Calculated properties

rhombohedral Cs<sub>3</sub>Ga<sub>3</sub>Sb<sub>2</sub>AsH<sub>3</sub> [R3] | optB88-vdW | hole mass (harmonic mean over directions) 0.087 m_e | shear modulus (Hill average) 11.91 GPa | Young's modulus (Hill average) 31.21 GPa | highest zone-centre vibration of the computed cell 1630 cm⁻¹ | Poisson's ratio (Hill average) 0.310 | longitudinal speed of sound in a polycrystal 3.049 km/s
triclinic ordered TiPtS<sub>3</sub>Te<sub>0.5</sub>Se<sub>0.5</sub> [P1] | r²SCAN+D3(BJ) (remark: doubtful: the gap is so narrow that the bands may be inverted) | hole mass (harmonic mean over directions) 0.642 m_e
wolframite-type MgMoO<sub>4</sub> [P2/c] | r²SCAN+D3(BJ) (remark: doubtful) | hole mass (harmonic mean over directions) 2.838 m_e
cubic CsRbNaYCl<sub>6</sub> [F-43m], biaxially strained by -1.6% in the (001) plane | r²SCAN (remark: doubtful) | hole mass (harmonic mean over directions) 1.702 m_e
orthorhombic ordered Mg<sub>0.25</sub>Hg<sub>0.75</sub>Se<sub>0.5</sub>Te<sub>0.5</sub> [Cmm2] | r²SCAN (remark: doubtful: the gap is so narrow that the bands may be inverted) | hole mass (harmonic mean over directions) 0.109 m_e
rhombohedral ordered Mg<sub>0.5</sub>Zn<sub>1.5</sub>SiS<sub>4</sub> [R-3m] | r²SCAN | hole mass (harmonic mean over directions) 0.539 m_e | highest zone-centre vibration of the computed cell 454.0 cm⁻¹ | energy of mixing from Mg2SiS4 and Zn2SiS4 in the Fd-3m structure 2.527 meV/atom
monoclinic C<sub>6</sub>N<sub>6</sub>O<sub>3</sub> [P2<sub>1</sub>], biaxially strained by +1.5% in the (001) plane | r²SCAN+D3(BJ) (remark: doubtful) | hole mass (harmonic mean over directions) 5.436 m_e
monoclinic ScSbO<sub>3</sub> [C2/m] | GGA-PBEsol | hole mass (harmonic mean over directions) 1.427 m_e
cubic Cl [I-43m] | HSE06+D3 | hole mass (harmonic mean over directions) 3.002 m_e
tetragonal ordered Ga<sub>0.2</sub>Al<sub>0.8</sub>As [I-4m2], +1% [110] uniaxial strain | vdW-DF | hole mass (harmonic mean over directions) 0.242 m_e
tetragonal B<sub>2</sub>SbAs [P-4m2] | rMGGAC | hole mass (harmonic mean over directions) 0.248 m_e
tetragonal B<sub>2</sub>NP [I-42d] | LAK | hole mass (harmonic mean over directions) 0.866 m_e